Computed values

crystal & symmetry & theory & remark & result \\
\hline
Ni$_{3}$Mg$_{2}$Ba & P4/mmm & HSE06 hybrid DFT & - & cell volume (6 atoms) 105.0 Å³ \\
HfWCu4 & F-43m & DFT-LDA & doubtful & cell volume 311.6 Å³; number of formula units Z 4; volume per atom 12.98 Å³ \\
CuSc$_{4}$Mg$_{3}$ & P4/mmm & SevenNet-0 (machine-learned potential) & doubtful: it relaxed to a cell whose proportions differ from the given one's by over 8% & cell volume 173.6 Å³; number of atoms in the cell 8 \\
AlIn$_{3}$ & P-6m2 & PET-OMat-S (machine-learned potential) & - & cell volume 103.0 Å³; number of formula units Z 1 \\